First-principles data

Task: estimate the r2SCAN+rVV10 result for Ga4 Mn1 Se8 Zn1 (C2) (calculated at 300 K).
Answer: lattice contribution to the thermal conductivity 6.2 W/(m·K), lattice thermal conductivity κl in the absence of isotopic disorder 6.4 W/(m·K), lattice thermal conductivity at a crystallite size of 100 nm 3.2 W/(m·K), lattice contribution to the thermal diffusivity 3.8 mm²/s, constant-volume heat capacity 1.62 MJ/(m³ K) and anharmonic phonon line width in % of frequency (heat-capacity-weighted average) 0.80

Task: estimate the r2SCAN+rVV10 with HSE06 band edges result for TiO₂(100) (P4₂/mnm) grown on PbCl₂(101).
Answer: valence band lineup (film measured from the substrate) -0.481 eV and conduction band lineup (film measured from the substrate) -1.36 eV

Q: What does r2SCAN+U give for double perovskite Sr₂FeIrO₆ (C2/m)?
A: The principal component of the electric field gradient at the strontium site is -1.80 ×10²¹ V/m², the strontium electric field gradient (EFG) asymmetry parameter is 0.54, the magnitude of CQ(Sr) is 13.3 MHz, the highest-frequency Sr NQR line is 2.16 MHz, the principal component of the electric field gradient at the iron site is -0.36 ×10²¹ V/m² and the iron electric field gradient (EFG) asymmetry parameter is 0.58.

Q: What does r2SCAN+rVV10 give for a C₁₈H₆Ca₃O₁₂(0001) slab (R-3) (Ca-terminated, with 3 O beneath, from the bulk band edges)?
A: The surface electron affinity χ is 4.2 eV.

Task: estimate the r2SCAN result for Ag4 F7 Li1 (P1).
Answer: ΔE to next VB (same spin) 0.02 eV

Task: estimate the HSE06 result for a pair made of an oxygen interstitial defect and substitutional boron (Oᵢ–B_Ge) in germanium-I.
Answer: μ_spin(q = -1) 0 μB

Q: What does r2SCAN give for ordered LaGe₀.₅Si₀.₅ (Amm2)?
A: The heat of formation is -0.9 eV per atom.

Q: What does PBEsol give for HfZr7C4As (R3m)?
A: The elastic constant C33 is 181.8 GPa, the elastic constant C44 is 64.16 GPa, the polycrystalline Poisson's ratio ν (Hill average) is 0.239, the longitudinal wave velocity of the polycrystalline aggregate is 5.884 km/s, the aggregate shear-wave velocity VS is 3.444 km/s and the θD from elastic constants is 440.1 K.

Q: What does r2SCAN+rVV10 give for Bi5 Pd2 Sr4 (P2/m)?
A: The ρλ along the worst axis is 46.4 ×10⁻¹⁶ Ω m².

Q: What does r2SCAN+rVV10 give for CsCe2CuS4 (Cmcm)?
A: The principal component of the electric field gradient at the cesium site is -5.03 ×10²¹ V/m², the cesium electric field gradient (EFG) asymmetry parameter is 0.72, the magnitude of CQ(Cs) is 0.417 MHz, the highest-frequency Cs NQR line is 0.084 MHz, the principal component of the electric field gradient at the copper site is -2.29 ×10²¹ V/m² and the copper electric field gradient (EFG) asymmetry parameter is 0.19.

Q: What does r2SCAN+rVV10 give for Br6 Ge1 Li2 Mg1 (R3)?
A: The per-atom electron population of the occupied Ge(4s) states is 2.0, the centroid of the occupied Ge 4s PDOS (E_VBM = 0) is -5.90 eV, the per-atom electron population of the occupied Ge(4p) states is 1.6, the per-atom electron population of the occupied Br(4p) states is 5.6 and the centroid of the occupied Br 4p PDOS (E_VBM = 0) is -2.04 eV.

Q: What does r2SCAN with HSE06 band edges give for substitutional zirconium on the indium site (Zr_In) in H1 In1 O4 Se1 (P-1) (Wyckoff site 2i, x = 0.31, y = 0.69, z = 0.49)?
A: The (+1/-1) CTL above the VBM is 4.03 eV and the (+1/-1) CTL below the CBM is 1.14 eV.